Simulation summary

Ni3Sn-type LaAl3; r2SCAN; volume of the conventional unit cell (8 atoms): 179.4 Å³
Y2GaAl (Fm-3m, cubic); r2SCAN; volume of the conventional unit cell: 369.0 Å³; number of atoms in the cell: 16; volume per atom: 23.06 Å³
KLa7Pt2Rh2Te6 (P-3m1, trigonal); r²SCAN+rVV10; volume of the conventional unit cell: 552.1 Å³; number of formula units Z: 1
Ba2AgC (Cmce); r2SCAN; volume of the conventional unit cell: 3114 Å³; number of atoms in the cell: 96
Zr4MoZn3 (Im-3m, cubic); r2SCAN; volume of the conventional unit cell: 295.7 Å³; number of formula units Z: 2
Si3Ge5O16 (P1, triclinic); SevenNet-0 (machine-learned potential); volume of the conventional unit cell: 313.8 Å³; number of atoms in the cell: 24
cubic Na3SbSe4; r²SCAN+rVV10; volume of the conventional unit cell: 408.5 Å³; number of atoms in the cell: 16
BaMgAg2Al (I-4m2); PBEsol; volume of the conventional unit cell (Z = 2): 241.5 Å³; volume per atom: 24.15 Å³